First-principles data

r²SCAN predicts that Ti3Ni2Rh (space group P4/mmm) has an absorption of a small sphere in water (400 to 700 nm) of 11 μm²/μm³ and an absorption of a small sphere in water (700 to 1350 nm) of 6.6 μm²/μm³. r²SCAN predicts that Sc₂MgZn₃ (space group P-3m1) has an absorption of a small sphere in water (400 to 700 nm) of 17 μm²/μm³ and an absorption of a small sphere in water (700 to 1350 nm) of 7.1 μm²/μm³. r²SCAN gives GdFe₂Si₂ (space group I4/mmm) an absorption of a small sphere in water (400 to 700 nm) of 16 μm²/μm³ and an absorption of a small sphere in water (700 to 1350 nm) of 7.0 μm²/μm³. r²SCAN gives Sc2HfIr5B2 (space group P4/mbm) an absorption of a small sphere in water (400 to 700 nm) of 11 μm²/μm³ and an absorption of a small sphere in water (700 to 1350 nm) of 3.7 μm²/μm³. r²SCAN gives V4InGeN2 (space group P-6m2) an absorption of a small sphere in water (400 to 700 nm) of 14 μm²/μm³ and an absorption of a small sphere in water (700 to 1350 nm) of 5.1 μm²/μm³. r²SCAN predicts that Sr₂Ir₃AgGa₄ (space group P-4m2) has an absorption of a small sphere in water (400 to 700 nm) of 20 μm²/μm³ and an absorption of a small sphere in water (700 to 1350 nm) of 5.1 μm²/μm³. r²SCAN gives Zr3Te (space group P21/m) an absorption of a small sphere in water (400 to 700 nm) of 14 μm²/μm³ and an absorption of a small sphere in water (700 to 1350 nm) of 5.2 μm²/μm³. r²SCAN gives Ca4Ni3In16 (space group P4/mmm) an absorption of a small sphere in water (400 to 700 nm) of 12 μm²/μm³ and an absorption of a small sphere in water (700 to 1350 nm) of 3.0 μm²/μm³. r²SCAN gives Cu2InGa2 (space group P63/mmc) an absorption of a small sphere in water (400 to 700 nm) of 8.9 μm²/μm³ and an absorption of a small sphere in water (700 to 1350 nm) of 2.6 μm²/μm³. r²SCAN gives Ca₂CuSn₂ (space group C2/m) an absorption of a small sphere in water (400 to 700 nm) of 15 μm²/μm³ and an absorption of a small sphere in water (700 to 1350 nm) of 5.8 μm²/μm³. r²SCAN predicts that Fe₄Co₅ (space group I4/mmm) has an absorption of a small sphere in water (400 to 700 nm) of 15 μm²/μm³ and an absorption of a small sphere in water (700 to 1350 nm) of 6.0 μm²/μm³. r²SCAN gives Y₂Zn₅Ga (space group Cmcm) an absorption of a small sphere in water (400 to 700 nm) of 18 μm²/μm³ and an absorption of a small sphere in water (700 to 1350 nm) of 5.3 μm²/μm³.